TiP₂O₆F₂ (space group P3̄, No. 147) by HSEsol -> calculated smallest direct gap 4.594 eV
Mn2Fe2PdNi3 (space group C2/m) by DFT (PBEsol) -> lattice constant a 8.809 Å, lattice constant b 5.061 Å, lattice constant c 5.056 Å, density 9.060 g/cm³, mean distance to the nearest neighbour 2.528 Å, β of the conventional cell 124.9 °
BaCdCu (space group P6̄m2, No. 187) by DFT (PBEsol) (remark: without LO-TO splitting) -> highest zone-center phonon 141 cm-1
La₄Mg₃Sn (space group R3̄m, No. 166) by r2SCAN meta-GGA -> resistivity times mean free path along worst axis 33.5 ×10⁻¹⁶ Ω m²
TaN(101̄0) (P6̄m2)/ScSe(100) (Fm3̄m) by r²SCAN+rVV10 -> work of separation 1.69 J/m², shortest distance across 2.08 Å, contact potential 2.48 eV
La3BiO7 (space group Cmcm) by r2SCAN meta-GGA -> elastic constant (C11) 234 GPa, elastic constant (C12) 88.0 GPa, elastic constant (C13) 112 GPa, elastic constant (C22) 166 GPa, elastic constant (C23) 52.8 GPa, elastic constant (C33) 213 GPa
reidite (ZrSiO4) (space group I41/a) by r2SCAN meta-GGA -> density 5.15 g/cm³, energy above competing phases 69 meV/atom, cohesive energy 6.97 eV/atom [experiment: density = 5.16 g/cm³ (reidite, scheelite type)]
TiRhPtZn (space group I4̄m2, No. 119) by PET-OMat-S (machine-learned potential) -> formation energy -0.80 eV/atom
GaNb₂S₄ (space group Imm2, No. 44) by r2SCAN meta-GGA -> permittivity at 633 nm (ε1) 14, permittivity at 633 nm (ε2) 2.5
InSbF₆ (space group R3̄, No. 148), on the lattice of InAsF6 by rSCAN (remark: doubtful) -> hole mass (harmonic mean over directions) 4.256 m_e
NbVTe4 (space group P2/m) by r²SCAN+rVV10 -> calculated band gap with spin-orbit coupling 0.00 eV
Ba₃SrFe₂O₉ (space group P3̄m1, No. 164) by r²SCAN+U -> magnetic moment 0.00 μB/atom
Ba₂Ni₂Rh (space group R3̄m, No. 166) by r²SCAN+rVV10 -> bulk modulus 35 GPa
SrH₄P₂O₆ (space group P1̄, No. 2) by r²SCAN and r²SCAN+rVV10 -> highest polar longitudinal frequency 3303 cm-1
Co₂Fe₂PdPtNi₂ (space group P2/m, No. 10) by HSE06 hybrid DFT -> magnetic moment 1.60 μB/atom
Ti₃Zn₂Ga (space group P4/mmm, No. 123), -0.75% biaxial strain in the (001) plane by AM05 -> calculated band gap 0.00 eV
ZnO/MgₓZn₁₋ₓO (x = 0.125) heterostructure grown on ZnO(0001) by HSE06 + SOC -> electron barrier from the first layer into the second 0.167 eV, calculated first layer's gap 2.472 eV, calculated second layer's gap 2.743 eV
C2H14F4O5TeZr (space group P-1) by SevenNet-0+D3(BJ) (machine-learned potential) -> shear modulus (Hill average) 7.38 GPa, Young's modulus (Hill average) 19.89 GPa, Poisson's ratio (Hill average) 0.347
HfSnO₄ (space group I4̄m2, No. 119) by r2SCAN meta-GGA (remark: without LO-TO splitting) -> highest zone-center phonon 721 cm-1
Pr₄Ni₂₅ (space group R3̄m, No. 166) by r2SCAN meta-GGA -> volume 13.2 Å³/atom
ordered ZnSe₀.₂S₀.₈ (space group I4̄m2, No. 119), p-type conduction by r²SCAN + SOC -> Seebeck coefficient at 900 K (doping 1e+18 per cm³) 720 μV/K, Seebeck coefficient at 900 K (doping 1e+19 per cm³) 523 μV/K, Seebeck coefficient at 900 K (doping 1e+20 per cm³) 329 μV/K, Seebeck coefficient at 900 K (doping 1e+21 per cm³) 156 μV/K
Sc₄Pd₂Cu₃ (space group C2/m, No. 12) by r2SCAN meta-GGA -> reflectance (450 nm) 38 %, reflectance (550 nm) 40 %, reflectance (633 nm) 53 %, reflectance (650 nm) 55 %
CaNi₂Al₁₀ (space group Cmcm, No. 63) by r2SCAN meta-GGA -> absorption of a small sphere in water (400 to 700 nm) 9.7 μm²/μm³, absorption of a small sphere in water (700 to 1350 nm) 2.8 μm²/μm³
RbK₃N₄F₂ (space group Cm, No. 8), at 5 GPa by r2SCAN meta-GGA -> volume 16.7 Å³/atom